r²SCAN+rVV10 run on ThIrSb (space group F-43m, no. 216) finished: total spin moment = 0.00 μB per formula unit
r²SCANh run on Ag4O2N2S (space group Pna21, no. 33) finished: total spin moment per formula unit = 0.00 μB
DFT (r2SCAN) run on CuFe5S8 (space group C2) finished: net magnetic moment = 5.00 μB/formula unit
DFT (r2SCAN) run on FeCo3P2 (space group Pmn21, no. 31) finished: magnetic moment = 0.00 μB/formula unit
DFT (r2SCAN) run on ReOs3Ir3 (space group R3m, no. 160) finished: net magnetic moment = 0.00 μB per formula unit
DFT (PBEsol) run on Ta4MoC4 (space group I4/m) finished: magnetic moment = 0.00 μB/formula unit
DFT (r2SCAN) run on SrCdGa4O8 (space group Imm2, no. 44) finished: magnetic moment per formula unit = 0.00 μB
hybrid DFT (HSE06) run on Ba2Pd3O4Br2 (space group I4/mmm, no. 139) finished: magnetic moment = 0.00 μB per formula unit
r²SCAN+rVV10 run on Cr2Sn3O8(P2O7)2 (space group P-1, no. 2) finished: total magnetic moment = 0.00 μB per formula unit
r²SCAN+rVV10 run on Eu3PI3 (space group Cc) finished: magnetic moment = 21.0 μB per formula unit
v2-sregTM run on Ti5Co4Cu (space group P4/mmm, no. 123) finished: net magnetic moment = 3.29 μB/formula unit
r²SCANh run on Cs3IO5 (space group Cmcm, no. 63) finished: magnetic moment = 0.00 μB/formula unit
r²SCAN+rVV10 run on PbCl2 (space group P3, no. 143) finished: total magnetic moment per formula unit = 0.00 μ_B
OFR2 run on Fe6AlSn (space group P4/mmm, no. 123) finished: magnetic moment = 12.69 μB/formula unit
vdW-DF-cx run on YbFe2O4 (space group R-3m) (remark: in its own antiferromagnetic order) finished: total spin moment per formula unit = 0.00 μB
r²SCAN+rVV10 run on BaSr7In4O12Cl4 (space group Cm, no. 8) finished: total magnetic moment = 0.00 μB per formula unit
BEEF-vdW run on GaCoF6 (space group R-3, no. 148) (remark: another spin order may be lower) finished: total magnetic moment per formula unit = 4.0 μB
r²SCAN+rVV10 run on Bi3CrSe6 (space group P21/m, no. 11) finished: magnetic moment = 0.00 μB/formula unit
r²SCAN+rVV10 run on FeSbSe3 (space group R3m, no. 160) finished: magnetic moment per formula unit = 0.00 μB
optB88-vdW run on PtNi7 (space group P-6m2, no. 187) (remark: another spin order may be lower) finished: magnetic moment = 4.66 μB/formula unit
DFT (r2SCAN) run on Sr2FePdO6 (space group I4/m, no. 87) finished: total spin moment = 0.00 μB per formula unit
DFT (r2SCAN) run on Ta7Fe17Al8 (space group Fm-3m, no. 225) finished: magnetic moment = 3.00 μB/formula unit
r²SCAN+U run on Ca2CrO3(PO4) (space group Cm, no. 8) finished: total magnetic moment = 1.00 μB per formula unit
DFT-LDA run on cubic Laves phase NdIr2 (remark: other calculations of this phase find no net moment) finished: net moment per formula unit = 2.99 μB